Crystal	Symmetry	System	Method	Result
orthorhombic CrO5TiY	Pbam, orthorhombic	at 300 K	r²SCAN+U	phonon thermal conductivity 5.2 W/mK; phonon thermal conductivity of the isotopically pure crystal 5.3 W/mK; κL at 100 nm grain size 3.9 W/mK; thermal diffusivity of the lattice 1.9 mm²/s; heat capacity at constant volume (Cv) 2.70 MJ/(m³ K); heat-capacity-weighted anharmonic phonon linewidth as a percentage of frequency 2.1
rhombohedral NiV3Zr2	R-3m, rhombohedral	-	DFT (r2SCAN)	V quadrupolar coupling magnitude 3.09 MHz; maximum vanadium nuclear quadrupole resonance (NQR) frequency 0.662 MHz; electric field gradient Vzz at Ni -1.30 ×10²¹ V/m²; electric field gradient asymmetry η at the nickel nucleus 0.04; Ni quadrupolar coupling magnitude 5.09 MHz; maximum nickel nuclear quadrupole resonance (NQR) frequency 2.55 MHz
Cu2ZnSnSe3S	P1	Sn vacancy	hybrid DFT (HSE06)	(+1/+2) CTL above the VBM 0.07 eV; (+1/+2) CTL below the CBM 0.84 eV
rhombohedral magnesium cyanamide (MgCN2)	R-3m, rhombohedral	-	r²SCAN+rVV10	total magnetic moment per atom 0.0 Bohr magnetons per atom
AgAuCl4	C2/c	-	HSE06 + spin-orbit coupling	thermopower S (undoped, T = 900 K) -432 μV/K
Cs8Sb2Te	Immm	-	r²SCAN+rVV10	mean Cs Bader volume 41.7 Å3; mean Sb Bader volume 67.8 Å3; mean Te Bader volume 65.0 Å3
monoclinic Fe2Ge4Y3	C2/m, monoclinic	-	DFT (r2SCAN)	orbital-resolved DOS at EF for Y 4d (eV⁻¹ per Y atom) 0.48; orbital-resolved DOS at EF for Fe 3d (eV⁻¹ per Fe atom) 0.81; orbital-resolved DOS at EF for Ge 4s (eV⁻¹ per Ge atom) 0.021; orbital-resolved DOS at EF for Ge 4p (eV⁻¹ per Ge atom) 0.16
rhombohedral Sc8SeSi3Te4	R-3m, rhombohedral	-	DFT (r2SCAN)	unscreened intraband plasma energy 3.10 eV; minimum unscreened plasma energy over polarizations 2.59 eV; lowest-energy plasmon 16.54 eV; solar-weighted absorptance of an optically thick sample 59 %; visible light transmittance of a 10 nm film 39 %; spectral extent of optical hyperbolicity 0.00 eV
rhombohedral Ag2La3Mg7	R-3m, rhombohedral	-	DFT (r2SCAN)	unscreened intraband plasma energy 3.31 eV; minimum unscreened plasma energy over polarizations 3.18 eV; lowest-energy plasmon 9.77 eV; LSPR quality factor −ε′/ε″ (λ = 633 nm) 0.72; solar-weighted absorptance of an optically thick sample 32 %; visible light transmittance of a 10 nm film 30 %
trigonal Cl6InKNi	P312, trigonal	-	r²SCAN+U+rVV10	total magnetic moment per atom 0.2 Bohr magnetons per atom
hexagonal AgCaIn	P-62m, hexagonal	-	DFT (r2SCAN)	Ag 4d orbital occupancy per atom 9.8; occupied Ag 4d band center relative to the Fermi level -5.27 eV; In 5s orbital occupancy per atom 1.5; occupied In 5s band center relative to the Fermi level -5.42 eV; In 5p orbital occupancy per atom 2.8; occupied In 5p band center relative to the Fermi level -2.16 eV
triclinic CrH2NpO6	P-1, triclinic	-	r²SCAN+U	energy above the hull (EAH) 101 meV atom⁻¹; density 6.12 g/cm³